Simulation summary

compound  symmetry  method  G_H [GPa]  Hill-averaged Young's modulus [GPa]  single-crystal elastic constant C11 [GPa]  single-crystal elastic constant C12 [GPa]  single-crystal elastic constant C13 [GPa]  single-crystal elastic constant C33 [GPa]
tetragonal HfZrN2O  I4mm, no. 107  SevenNet-0 (machine-learned potential)  27.56  77.30  147.6  110.0  118.5  238.1